Tl2MnCr2O6 (C2/c) was studied in r2SCAN+rVV10, where its compression modulus equals 39 GPa.

Within DFT (PBEsol), Heusler ScCu2In is found to have a compression modulus of 115 GPa.

Within DFT (PBEsol), tin (P63/mmc, no. 194) is found to have a compression modulus of 42 GPa. When Sn (I41/amd) is measured, the bulk modulus is 58.2 GPa (cast).

low cristobalite (silica) (at 6 GPa) was studied in DFT (PBEsol), where its compression modulus equals 45 GPa. In the lab, SiO2 (α-cristobalite (cristobalite I), P41212) at ambient pressure shows a bulk modulus of 11.5 GPa.

Within r2SCAN meta-GGA, Li2CuSn intermetallic (F-43m, no. 216) is found to have a compression modulus of 58 GPa.

Ga2Al3As3Sb2 (Cm, no. 8) was studied in PET-OMAD-S (machine-learned potential), where its compression modulus equals 58 GPa.

Within PET-OMAD-S (machine-learned potential), Rb4I3F (Pm-3m, no. 221) is found to have a compression modulus of 12 GPa.

rock-salt lead selenide was studied in DFT (PBE), where its compression modulus equals 47 GPa. In experiments on PbSe (Fm-3m), the bulk modulus is 50 GPa.

MoTaW2 intermetallic (P4/mmm, no. 123) was studied in DFT (PBE), where its compression modulus equals 265 GPa.

strontium disilicide (P6/mmm, no. 191) was studied in MACE-MPA-0 (machine-learned potential), where its compression modulus equals 49 GPa. In the lab, SrSi2 (SrSi2 type, P4332) shows a bulk modulus of 50.3 GPa.

stannite CFTS was studied in r2SCAN meta-GGA, where its compression modulus equals 76 GPa.

NaTlSe3 (Cmc21) was studied in r2SCAN+rVV10, where its compression modulus equals 26 GPa.